formula  symmetry  functional  result
Cu7 Ga3 La2  No. 10  DFT (r2SCAN)  elastic constant (C46) 4.4 GPa
Au1 B2 Cu1 S4  No. 1  DFT (LDA)  hole mass (harmonic mean over directions) 1.147 m_e